{"formula": "Cd3ZnSe4", "sg": "P-43m", "xc": "GGA-PBEsol", "volume of the conventional unit cell [Å³]": 213.3, "number of formula units Z": 1}
{"formula": "RaBaO4", "sg": "P2_1/m", "xc": "r2SCAN+rVV10", "volume of the conventional unit cell [Å³]": 205.3, "number of atoms in the cell": 12, "volume per atom [Å³]": 17.11}
{"formula": "Ir4TiTa", "sg": "F-43m", "xc": "PET-MAD-S 1.6 (machine-learned potential)", "volume of the conventional unit cell (Z = 4) [Å³]": 382.0}
{"formula": "Zn6Au4Ba", "sg": "P-6m2", "xc": "r²SCAN", "volume of the conventional unit cell (11 atoms) [Å³]": 205.5}
{"formula": "ZnSb2", "sg": "P4_12_12", "xc": "r2SCAN+rVV10", "volume of the conventional unit cell [Å³]": 735.4, "number of atoms in the cell": 24, "volume per atom [Å³]": 30.64}
{"formula": "Pt4MoCr", "sg": "P4/mmm", "xc": "r²SCAN", "volume of the conventional unit cell (6 atoms) [Å³]": 87.51}
{"formula": "AlBO3", "sg": "Pbcn", "xc": "r²SCAN", "volume of the conventional unit cell [Å³]": 322.0, "number of atoms in the cell": 40}
{"formula": "LaReCdH6", "sg": "F-43m", "xc": "r²SCAN", "volume of the conventional unit cell (Z = 4) [Å³]": 382.7, "volume per atom [Å³]": 10.63}
{"formula": "Pb3Sn2S2Se3", "sg": "R3m", "xc": "PET-OMat-S (machine-learned potential)", "volume of the conventional unit cell (hexagonal axes) [Å³]": 838.6, "number of formula units Z": 3}
{"formula": "PbFe7(SO4)8(OH)7·H2O", "sg": "P1", "xc": "r2SCAN+U+rVV10", "volume of the conventional unit cell (65 atoms) [Å³]": 690.3}
{"formula": "RhFeMnGe", "sg": "F-43m", "xc": "PET-OMat-S (machine-learned potential)", "volume of the conventional unit cell [Å³]": 204.8, "number of atoms in the cell": 16, "volume per atom [Å³]": 12.80}
{"formula": "Lu8O8H3F5", "sg": "R3m", "xc": "r²SCAN", "volume of the conventional unit cell (hexagonal axes) [Å³]": 877.2, "number of formula units Z": 3}
{"formula": "AuCu2Cl6", "sg": "C2/c", "xc": "r2SCAN+U+rVV10", "volume of the conventional unit cell (Z = 4) [Å³]": 819.4}
{"formula": "Ga2CaBa2P4", "sg": "C2/m", "xc": "r²SCAN", "volume of the conventional unit cell (Z = 2) [Å³]": 452.0, "volume per atom [Å³]": 25.11}
{"formula": "Mn2ZnC", "sg": "R-3m", "xc": "r²SCAN", "volume of the conventional unit cell (hexagonal axes) [Å³]": 135.5, "number of atoms in the cell": 12}
{"formula": "Ga4ZrTm", "sg": "Imm2", "xc": "r²SCAN", "volume of the conventional unit cell (12 atoms) [Å³]": 219.2}
{"formula": "cubic WCaSr2O6", "xc": "r²SCAN", "volume of the conventional unit cell (40 atoms) [Å³]": 564.0}
{"formula": "NiZnGe2O6", "sg": "C2/c", "xc": "HSE", "volume of the conventional unit cell [Å³]": 443.6, "number of formula units Z": 4}
{"formula": "W2VTa", "sg": "Pmmm", "xc": "GGA-PBEsol", "volume of the conventional unit cell [Å³]": 61.93, "number of formula units Z": 1}
{"formula": "Ga2Cu2Er", "sg": "I4/mmm", "xc": "r²SCAN", "volume of the conventional unit cell [Å³]": 165.8, "number of formula units Z": 2}
{"formula": "V2W2CN", "sg": "I-4m2", "xc": "r²SCAN", "volume of the conventional unit cell [Å³]": 136.1, "number of formula units Z": 2}
{"formula": "RuLiZn2", "sg": "P4/mmm", "xc": "HSE", "volume of the conventional unit cell [Å³]": 53.17, "number of formula units Z": 1}
{"formula": "Zr3Pt4Si4", "sg": "Immm", "xc": "GGA-PBEsol", "volume of the conventional unit cell (Z = 2) [Å³]": 351.9, "volume per atom [Å³]": 15.99}
{"formula": "LiYW2O8", "sg": "I-4", "xc": "r²SCAN", "volume of the conventional unit cell (24 atoms) [Å³]": 292.3, "volume per atom [Å³]": 12.18}
{"formula": "CdNi4Nd", "sg": "F-43m", "xc": "GGA-PBEsol", "volume of the conventional unit cell (Z = 4) [Å³]": 338.4, "volume per atom [Å³]": 14.10}
{"formula": "KIrS2", "sg": "R3m", "xc": "SCAN", "volume of the conventional unit cell (hexagonal axes, 12 atoms) [Å³]": 238.5, "volume per atom [Å³]": 19.87}
{"formula": "InZnGeAs3", "sg": "Cm", "xc": "GGA-PBEsol", "volume of the conventional unit cell [Å³]": 291.5, "number of formula units Z": 2}
{"formula": "ZrHfBa2Si2O10", "sg": "P-1", "xc": "GGA-PBEsol", "remark": "doubtful", "volume of the conventional unit cell [Å³]": 226.6, "number of formula units Z": 1}
{"formula": "SnNiCu", "sg": "P4/nmm", "xc": "MACE-MPA-0 (machine-learned potential)", "volume of the conventional unit cell (6 atoms) [Å³]": 93.63}
{"formula": "NbAlO4", "sg": "Cmmm", "xc": "TM", "volume of the conventional unit cell (Z = 2) [Å³]": 124.2, "volume per atom [Å³]": 10.35}
{"formula": "Pt6Fe3Sc2Zr", "sg": "C2/m", "xc": "PET-OMat-S (machine-learned potential)", "volume of the conventional unit cell (Z = 2) [Å³]": 372.5}
{"formula": "BeCu7Ge", "sg": "Cm", "xc": "r²SCAN", "volume of the conventional unit cell [Å³]": 622.6, "number of formula units Z": 6, "volume per atom [Å³]": 11.53}